Computed values

Hf$_5$ZrCo$_2$ (Cm); DFT (PBEsol); volume of the conventional unit cell 296.8 Å³; number of formula units Z 2; volume per atom 18.55 Å³
AgCd (Pm-3m); SCAN; volume of the conventional unit cell 36.94 Å³; number of atoms in the cell 2; volume per atom 18.47 Å³
Co8Si3Ge (Pm-3m); DFT (PBEsol); volume of the conventional unit cell (12 atoms) 144.3 Å³
Hf$_2$TiSnS$_8$ (Cm); PBE+D3(BJ); volume of the conventional unit cell (Z = 2) 506.6 Å³; volume per atom 21.11 Å³
Al$_2$Se$_2$Te (I4$_1$md); PET-OMat-S (machine-learned potential); volume of the conventional unit cell 595.5 Å³; number of formula units Z 4; volume per atom 29.77 Å³
Ti3VC4 (Pm-3m); rev-vdW-DF2; volume of the conventional unit cell 78.06 Å³; number of formula units Z 1
CaZnAl$_4$ (F$\bar{4}$3m); DFT (PBEsol); volume of the conventional unit cell (Z = 4) 463.9 Å³
Yb$_3$Ni$_6$Si$_2$ (Im$\bar{3}$m); DFT (r2SCAN); volume of the conventional unit cell 651.6 Å³; number of atoms in the cell 44; volume per atom 14.81 Å³
Co$_2$AgPd (P$\bar{6}$m2); MACE-MPA-0 (machine-learned potential); volume of the conventional unit cell 168.7 Å³; number of atoms in the cell 12
Ta$_2$AsP (Pmc2$_1$); HISS; volume of the conventional unit cell 133.5 Å³; number of atoms in the cell 8; volume per atom 16.69 Å³
Hf6N2O (P-31m); DFT (r2SCAN); volume of the conventional unit cell 138.8 Å³; number of formula units Z 1
PbOSe (P2$_1$3); SevenNet-l3i5 (machine-learned potential); volume of the conventional unit cell (Z = 4) 246.7 Å³
B1 lithium chloride; DFT (r2SCAN); volume of the conventional unit cell 133.6 Å³; number of atoms in the cell 8; volume per atom 16.70 Å³
Zr$_2$Au$_3$Al$_5$ (Cmc2$_1$); DFT (r2SCAN); volume of the conventional unit cell 704.4 Å³; number of formula units Z 4; volume per atom 17.61 Å³
Os2Sb3AsTe2 (P-1); r²SCAN+rVV10; volume of the conventional unit cell 390.7 Å³; number of formula units Z 2
Hf$_4$CuZnGa$_2$ (R$\bar{3}$m); DFT (PBEsol); volume of the conventional unit cell (hexagonal axes) 414.0 Å³; number of formula units Z 3